{"formula": "Ag₃Al₅", "sg": "P-6m2", "xc": "EAM (force field)", "elastic constant C44 [GPa]": 18.71, "Poisson's ratio (Hill average)": 0.368, "longitudinal speed of sound in a polycrystal [km/s]": 4.983, "transverse speed of sound in a polycrystal [km/s]": 2.274, "elastic Debye temperature [K]": 297.5}
{"formula": "RbHfSe3", "sg": "C2/m", "xc": "r2SCAN+rVV10", "nearest neighbours (Se–Se) [Å]": 2.34, "nearest neighbours (Hf–Se) [Å]": 2.62, "nearest neighbours (Rb–Se) [Å]": 3.33}